Within r2SCAN meta-GGA, Ga<sub>3</sub>Rh<sub>2</sub>Y (space group P6/mmm) is found to have an energy above the ground-state hull of 62 meV/atom, a cohesive energy of 4.71 eV/atom, a DOS at the Fermi level of 0.57 per eV per atom, a bare Sommerfeld coefficient of 7.98 mJ/(mol K²) and a mass per unit volume of 8.25 g/cc.